Calculated properties

Q: What does r²SCAN+rVV10 give for GaZrSe (Pnma)?
A: The magnetic moment is 0.00 μB/atom.

Q: What does optB86b-vdW give for orthorhombic TlInBr<sub>2</sub> (Pmmn)?
A: The magnetic moment is 0.00 μB/atom.

Q: What does r2SCAN meta-GGA give for SrAg2As2 (I4/mmm)?
A: The magnetic moment is 0.00 μB/atom.

Q: What does r2SCAN meta-GGA give for trigonal NiTl<sub>7</sub>OF (P-3m1)?
A: The magnetic moment is 0.20 μB/atom.

Q: What does r2SCAN meta-GGA give for orthorhombic SrGa<sub>2</sub> (strontium digallide) (Imma)?
A: The magnetic moment is 0.00 μB/atom.

Q: What does r²SCAN+U give for monoclinic EuCr<sub>2</sub>O<sub>4</sub> (P2<sub>1</sub>/m)?
A: The magnetic moment is 0.00 μB/atom.

Task: estimate the r²SCAN+U result for tetragonal KCoO<sub>2</sub> (P4<sub>1</sub>2<sub>1</sub>2).
Answer: magnetic moment 0.00 μB/atom

Q: What does DFT (PBE) give for ZrNbCo (Fddd)?
A: The magnetic moment is 0.00 μB/atom.